Simulation summary

Q: What does HSE06 give for TaCu₂ (space group Immm)?
A: The enthalpy of formation is 0.2 eV atom⁻¹.